Calculated properties

With SCAN, we obtain for Ca<sub>2</sub>HgGe in I4/mmm a conventional cell volume (Z = 2) of 198.8 Å³.
With HSEsol, we obtain for In<sub>2</sub>AlNAs<sub>2</sub> in P3m1 a conventional cell volume (6 atoms) of 127.3 Å³.
Calculations on InGa<sub>3</sub>Se<sub>4</sub>I<sub>4</sub> in P1 with HSE06+D3(BJ) yield a conventional cell volume of 367.8 Å³ and a number of formula units Z of 1.
Calculations on BaIn<sub>3</sub>Sb in I4mm with DFT (r2SCAN) yield a conventional cell volume (Z = 2) of 320.8 Å³ and a volume per atom of 32.08 Å³.
With DFT (r2SCAN), we obtain for TiNb<sub>5</sub>Al<sub>2</sub> in P-4m2 a conventional cell volume (Z = 1) of 138.3 Å³ and a volume per atom of 17.29 Å³.
With r2SCAN+rVV10, we obtain for CsYCdSe<sub>3</sub> in Cmcm a conventional cell volume (Z = 4) of 745.4 Å³.
Calculations on α-Mg with DFT-PBE yield a conventional cell volume of 45.74 Å³ and a number of atoms in the cell of 2.
Calculations on Li2MgZnN2 in R3m with PET-OMat-S (machine-learned potential) yield a conventional cell volume (hexagonal axes) of 183.6 Å³, a number of atoms in the cell of 18 and a volume per atom of 10.20 Å³.
With DFT (r2SCAN), we obtain for PbBiSbTe<sub>4</sub> in R-3m a conventional cell volume (hexagonal axes, Z = 6) of 1479 Å³.
With DFT (LDA), we obtain for α-PbF2 in Pnma a conventional cell volume of 178.3 Å³ and a number of atoms in the cell of 12.
With DFT (r2SCAN), we obtain for Mo<sub>2</sub>RhC in P6<sub>3</sub>/mmc a conventional cell volume of 103.5 Å³ and a number of atoms in the cell of 8.
With DFT-PBE, we obtain for Ta<sub>2</sub>W<sub>2</sub>Mo in I4mm a conventional cell volume (Z = 2) of 168.0 Å³ and a volume per atom of 16.80 Å³.